ScInO3 (R3c)
functional: LAK
volume of the conventional unit cell (hexagonal axes, 30 atoms): 378.5 Å³

NiPt₅Cu₄Ga₂ (C2/m)
functional: DFT (PBEsol)
volume of the conventional unit cell (24 atoms): 317.4 Å³
volume per atom: 13.22 Å³

Cu8Al3 (C2/m)
functional: DFT (PBEsol)
volume of the conventional unit cell (22 atoms): 265.5 Å³
volume per atom: 12.07 Å³

AgLi2IrH6 (P-3m1)
functional: DFT (PBEsol)
volume of the conventional unit cell (Z = 1): 103.4 Å³

SrHSI (P6₃mc)
functional: r2SCAN meta-GGA
volume of the conventional unit cell (8 atoms): 241.4 Å³

hcp Ho
functional: r2SCAN+rVV10
volume of the conventional unit cell (2 atoms): 62.14 Å³

NbNi₃ (Fmmm)
functional: DFT-LDA
volume of the conventional unit cell: 184.7 Å³
number of atoms in the cell: 16
volume per atom: 11.54 Å³

OsSi₂ (Fm3̄m)
functional: r2SCAN meta-GGA
volume of the conventional unit cell: 183.2 Å³
number of formula units Z: 4